Computed values

Within r2SCAN+U, orthorhombic CsMgMoF6 in Imma is found to have a ΔHf of -3.26 eV per atom. Within r2SCAN+U, a neutral Ni monovacancy in tetragonal La4Ni3O8 in I4/mmm (site 4e at 0 0 0.12, Ni-rich) is found to have a change in total magnetization of 0.0 μ_B. Y5Si2Te2 in Cmce was studied in r2SCAN+rVV10, where its nearest-neighbour spacing d(Si–Si) equals 2.90 Å, its dNN(Y–Si) equals 2.92 Å and its dNN(Y–Te) equals 3.12 Å. A substitutional F impurity at the O site in hexagonal Bi3(TeO6)(BO3) in P63 (site 6c at 0.21 0.75 0.34) was studied in HSE06, where its (+/-) thermodynamic transition level above the valence band edge equals 2.59 eV and its (+/-) thermodynamic transition level below the conduction band edge equals 1.44 eV. tetragonal HfPt5P in P4/mmm was studied in r2SCAN, where its Vzz(Hf) equals -0.67 ×10²¹ V/m², its asymmetry parameter η of the Hf EFG tensor equals 0.00, its abs(CQ) for Hf equals 54.9 MHz, its max. NQR freq. (Hf) equals 11.8 MHz, its Vzz(P) equals 2.54 ×10²¹ V/m² and its asymmetry parameter η of the P EFG tensor equals 0.00. tetragonal RbTcF8 in P4/nmm was studied in r2SCAN, where its mean on-site interatomic force constant (IFC) for Rb equals 28 N/m, its mean on-site interatomic force constant (IFC) for Tc equals 847 N/m and its mean on-site interatomic force constant (IFC) for F equals 174 N/m. Ba3SrF8 in I4/mmm was studied in r2SCAN, where its electron Fröhlich coupling constant equals 4.17, its stabilisation energy of the electron polaron equals 192 meV, its electron polaron effective mass equals 1.5 m_0 and its mean energy of the longitudinal polar phonons equals 43 meV. Within HSE06, triclinic LiNp5S8 in P1 is found to have a calculated minimum direct band gap of 1.72 eV. Cs3CaMg2Br9 in P-3m1 was studied in r2SCAN+rVV10, where its basal-plane hole effective mass equals 1.6 m_0 and its mh* along c equals 1.7 m_0. Within r2SCAN+rVV10, monoclinic PtRu2(NH3)10Cl10 in C2/m is found to have a dNN(N–H) of 1.02 Å, a dNN(Ru–N) of 2.10 Å, a dNN(H–Cl) of 2.15 Å, a dNN(Pt–Cl) of 2.32 Å and a dNN(Ru–Cl) of 2.34 Å. Within r2SCAN, monoclinic Sr2Zn2Si in C2/m is found to have a ΔHf of -0.36 eV per atom. Within HSE06, rhombohedral ordered Mg0.2Cd0.8S0.4Se0.6 in R3m (on the lattice of MgZn4S2Se3) is found to have a calculated energy gap of 1.97 eV.